First-principles data

crystal	symmetry	case	theory	remark	result
tetragonal Sc2AsO2	I4/mmm	-	r²SCAN	-	calculated VBM–CBM gap 0.00 eV
monoclinic Zn2FeF6	C2/m	temperature: 300	r2SCAN+U	without scattering by spins	largest principal value of the r2SCAN+U BTE lattice thermal conductivity tensor at 300 K 6.87 W m⁻¹ K⁻¹; average lattice thermal conductivity of the isotopically pure crystal at 300 K (BTE, r2SCAN+U) 4.51 W m⁻¹ K⁻¹; r2SCAN+U phonon thermal conductivity in the a direction at 300 K from Boltzmann transport theory 3.57 W m⁻¹ K⁻¹; lattice thermal conductivity along the b axis at 300 K (BTE, r2SCAN+U) 6.87 W m⁻¹ K⁻¹; phonon thermal conductivity in the c direction at 300 K from the BTE with r2SCAN+U force constants 3.19 W m⁻¹ K⁻¹
monoclinic BaCaTiO4	P21/m	-	r²SCAN	-	m_e* 0.71 mₑ
orthorhombic Rb2F3	Cmc21	-	HSE	-	largest absolute integrated magnetization in any F atomic sphere 0.53 Bohr magnetons
(01-12) trigonal Sc3IrZn2 surface	P-3m1	-	r²SCAN	-	electron work function 3.86 eV
tetragonal HfNbPd	P4/nmm	-	r²SCAN	-	partial DOS of Hf 5d states at E_F per eV and Hf atom 0.80; partial DOS of Nb 4d states at E_F per eV and Nb atom 0.84; partial DOS of Pd 4d states at E_F per eV and Pd atom 0.15
tetragonal BaCu2O4	I41/a	-	r²SCAN	-	specific heat at constant volume at 298 K 0.414 J/(g K)
tetragonal LaMnGa	P4/nmm	-	HSE	not the ground state; doubtful	wavenumber of the lowest-lying optical phonon at the Brillouin zone centre (negative if imaginary) 90.05 1/cm
corundum-type V2O3	R-3c	(11-20) surface, 7.2 Å film	HISS	-	net spin moment 0.80 μ_B/atom
orthorhombic Cr5NiIr6	Immm	-	r²SCAN	-	D(E_F) 0.80 per eV per atom
cubic Nb11W5	Pm-3m	V_W× center (site 2 of 3), tungsten-rich, 32 atoms/cell	GGA-PBEsol	-	formation energy 3.48 eV
orthorhombic MgAu2	Cmcm	-	r²SCAN	-	formation enthalpy -0.47 eV atom⁻¹